We ran r2SCAN+U on Ba3Fe2O7 (space group No. 139) and found that its energy above the ground-state hull is 19 meV per atom, its DOS(EF) is 0.18 per eV per atom, its Sommerfeld parameter γ from the bare DOS at EF is 5.0 mJ/(mol K²) and its volumetric mass density is 6.31 g/cc.

When Ba2InSn2 (space group C2/m) is calculated with r2SCAN, the energy above the ground-state hull is 34 meV per atom, the cohesion energy is 3.32 eV per atom, the DOS(EF) is 0.17 per eV per atom, the Sommerfeld parameter γ from the bare DOS at EF is 1.95 mJ/(mol K²), the volumetric mass density is 5.78 g/cc and the formation energy per atom including spin-orbit coupling is -0.729 eV per atom.

We ran r2SCAN on AuO (space group No. 15) and found that its vibrational entropy at 50 K is 8.0 J/(mol K), its vibrational entropy at 100 K is 20.0 J/(mol K), its vibrational entropy at 200 K is 39.0 J/(mol K), its vibrational entropy at 298 K is 53.6 J/(mol K), its vibrational entropy at 600 K is 84.4 J/(mol K) and its vibrational entropy at 1000 K is 108.8 J/(mol K).

When Ni5Co2Sn (space group I4/mmm) is calculated with PBEsol+DMFT, the γ is 140.00 mJ/(mol K²).

We ran r2SCAN on Cu2Al3 with 2 of 8 Cu atoms replaced by Zn and found that its excess volume relative to the pure elements is 5.78 %, its formation enthalpy is -0.0963 eV/atom and its energy with respect to the most stable combination of other phases is 0.049 eV/atom.

When BaPt4In4 (space group No. 137) is calculated with r2SCAN, the energy above the ground-state hull is 26 meV per atom, the cohesion energy is 4.51 eV per atom, the DOS(EF) is 0.48 per eV per atom, the Sommerfeld parameter γ from the bare DOS at EF is 10.26 mJ/(mol K²), the volumetric mass density is 11.14 g/cc and the formation energy per atom including spin-orbit coupling is -0.656 eV per atom.

When Sr2AgAu2 (space group No. 71) is calculated with r2SCAN, the energy above the ground-state hull is 33 meV per atom, the cohesion energy is 3.30 eV per atom, the DOS(EF) is 0.44 per eV per atom, the Sommerfeld parameter γ from the bare DOS at EF is 5.20 mJ/(mol K²), the volumetric mass density is 8.46 g/cc and the formation energy per atom including spin-orbit coupling is -0.638 eV per atom.

We ran PET-OMAD-S (machine-learned potential) on TiFeCoAl (space group F-43m) and found that its frequency of the lowest Γ-point optical mode (negative values denote imaginary frequencies) is 271.0 1/cm, its mean linear expansion coefficient α at room temperature is 8.219 ppm/°C, its heat-capacity-weighted average of the mode Grüneisen parameters at room temperature is 1.544, its heat capacity at room temperature under constant pressure is 87.84 J/(mol K) and its entropy (298.15 K) is 86.48 J/(mol K).